DFT results

According to r²SCAN+D4, Nd7O8Te2 (I4mm) has an energy cost of exfoliation per unit area (ΔE_exf) of 46.1 meV Å⁻² and an exfoliation energy per unit area without the van der Waals term of 40.5 meV Å⁻².

At the r²SCAN+rVV10 level, CdPoI (C2/m) shows an energy cost of exfoliation per unit area (ΔE_exf) of 19.8 meV Å⁻², an E_exf per atom of 119 meV/atom and a depth of the monolayer valence band maximum below the vacuum level of 5.10 eV.

At the r²SCAN+rVV10 level, Pa(PO4)F2 (Pmmn) shows an energy cost of exfoliation per unit area (ΔE_exf) of 11.5 meV Å⁻², an E_exf per atom of 28 meV/atom and a depth of the monolayer valence band maximum below the vacuum level of 9.06 eV.

According to r²SCAN+rVV10, NiPdS4 (C2/c) has an energy cost of exfoliation per unit area (ΔE_exf) of 24.3 meV Å⁻², an E_exf per atom of 122 meV/atom, a depth of the monolayer valence band maximum below the vacuum level of 5.52 eV and a monolayer electron affinity of 5.06 eV.

According to r²SCAN+rVV10, CrTiS4 (C2/m) has an energy cost of exfoliation per unit area (ΔE_exf) of 22.3 meV Å⁻², an E_exf per atom of 72 meV/atom, an exfoliation energy relative to a lower-energy bulk stacking of 22.9 meV Å⁻², a N(E_F) of the monolayer of 0.32 per eV per atom and a work function W of the 2D sheet of 6.43 eV.

At the r²SCAN+rVV10 level, C6H6CdN4O4 (P-1) shows an energy cost of exfoliation per unit area (ΔE_exf) of 17.7 meV Å⁻², an E_exf per atom of 30 meV/atom, an E_exf (unrelaxed layer) of 32.6 meV Å⁻² and a depth of the monolayer valence band maximum below the vacuum level of 5.98 eV.

At the r²SCAN+rVV10 level, AsP (R-3m) shows an energy cost of exfoliation per unit area (ΔE_exf) of 19.0 meV Å⁻², an E_exf per atom of 103 meV/atom, an E_exf (unrelaxed layer) of 24.4 meV Å⁻² and an exfoliation energy relative to a lower-energy bulk stacking of 19.9 meV Å⁻².

According to r²SCAN+rVV10, AgIBr4 (C2/c) has an energy cost of exfoliation per unit area (ΔE_exf) of 11.4 meV Å⁻², an E_exf per atom of 50 meV/atom and an exfoliation energy relative to a lower-energy bulk stacking of 13.5 meV Å⁻².

According to r²SCAN+rVV10, antimony phosphate (P21/m) has an energy cost of exfoliation per unit area (ΔE_exf) of 32.4 meV Å⁻², an E_exf per atom of 86 meV/atom and an E_exf (unrelaxed layer) of 39.0 meV Å⁻².

At the r²SCAN+rVV10 level, Nb2PtSe2S4 (C2/m) shows an energy cost of exfoliation per unit area (ΔE_exf) of 22.2 meV Å⁻², an E_exf per atom of 75 meV/atom, a N(E_F) of the monolayer of 0.17 per eV per atom, a band overlap energy of an isolated layer of 0.53 eV and a work function W of the 2D sheet of 5.45 eV.

At the r²SCAN+rVV10 level, Y3ScC2 (C2/m) shows an energy cost of exfoliation per unit area (ΔE_exf) of 116.6 meV Å⁻², an E_exf per atom of 422 meV/atom, a N(E_F) of the monolayer of 0.46 per eV per atom, a work function W of the 2D sheet of 3.77 eV and a net magnetic moment of the monolayer of 1.7 μB per formula unit.

At the r²SCAN+rVV10 level, BaSn3I8 (R-3m) shows an energy cost of exfoliation per unit area (ΔE_exf) of 10.5 meV Å⁻², an E_exf per atom of 65 meV/atom and an exfoliation energy relative to a lower-energy bulk stacking of 10.7 meV Å⁻².

At the r²SCAN+D4 level, AsSe2 (C2) shows an energy cost of exfoliation per unit area (ΔE_exf) of 15.8 meV Å⁻², a monolayer ionization potential of 5.48 eV, an areal magnetization of an isolated monolayer of 0 μB per nm², a theoretical smallest direct bandgap minus fundamental bandgap of an isolated layer of 0.15 eV and a theoretical band gap increase from bulk to freestanding monolayer of 0.71 eV.

According to r²SCAN+rVV10, Si3O5S (C2/m) has an energy cost of exfoliation per unit area (ΔE_exf) of 7.3 meV Å⁻².

At the r²SCAN+rVV10 level, AcBrClF (R3m) shows an energy cost of exfoliation per unit area (ΔE_exf) of 11.3 meV Å⁻², an E_exf per atom of 46 meV/atom, a vacuum level shift ΔE_vac across the layer of 0.23 eV and a monolayer thickness between outermost atomic centers of 3.79 Å.

According to r²SCAN+rVV10, ordered NbTe0.5S1.5 (Pm) has an energy cost of exfoliation per unit area (ΔE_exf) of 21.7 meV Å⁻², an E_exf per atom of 73 meV/atom, an exfoliation energy relative to a lower-energy bulk stacking of 22.1 meV Å⁻² and a vacuum level shift ΔE_vac across the layer of 0.51 eV.